Computed values

r2SCAN meta-GGA predicts that BaPdSn$_2$Si [I4mm] has a density of states at the Fermi energy of 0.32 per eV per atom. r2SCAN meta-GGA predicts that BaIrInGe [P4/nmm] has a density of states at the Fermi energy of 0.26 per eV per atom. r2SCAN meta-GGA gives Tl3RuBr2F6 [C2/m] a density of states at the Fermi energy of 0.20 per eV per atom. r2SCAN meta-GGA gives NbPt$_6$Cu$_5$ [Cmmm] a density of states at the Fermi energy of 0.35 per eV per atom. r2SCAN meta-GGA predicts that MgTi$_2$Fe$_8$Ga [R3m] has a density of states at the Fermi energy of 0.58 per eV per atom. r2SCAN meta-GGA predicts that SrAu$_3$Al$_2$ [Cmcm] has a density of states at the Fermi energy of 0.40 per eV per atom. r2SCAN meta-GGA gives LuMo$_6$Se$_8$ [R-3] a density of states at the Fermi energy of 0.49 per eV per atom. r2SCAN meta-GGA predicts that Nb$_4$RhPt$_3$ [P4/mmm] has a density of states at the Fermi energy of 0.66 per eV per atom. r2SCAN meta-GGA gives Hf$_2$Ga$_2$Al [Fdd2] a density of states at the Fermi energy of 0.48 per eV per atom. r2SCAN meta-GGA gives Mg$_5$RhCu$_4$ [P4/mmm] a density of states at the Fermi energy of 0.29 per eV per atom. r2SCAN meta-GGA predicts that LaAgBiO [P4/nmm] has a density of states at the Fermi energy of 0.24 per eV per atom. r2SCAN+rVV10 gives Ca$_5$As$_2$ [P-1] a density of states at the Fermi energy of 0.11 per eV per atom. r2SCAN meta-GGA predicts that TaNb$_2$Ru$_3$ [Pmma] has a density of states at the Fermi energy of 0.34 per eV per atom. r2SCAN+U predicts that Tl5U2Br12 [C2/m] has a density of states at the Fermi energy of 0.37 per eV per atom. r2SCAN meta-GGA gives Cu$_4$Zn$_5$Si [C2/m] a density of states at the Fermi energy of 0.26 per eV per atom. r2SCAN+rVV10 gives HSeF [P1] a density of states at the Fermi energy of 0.003 per eV per atom.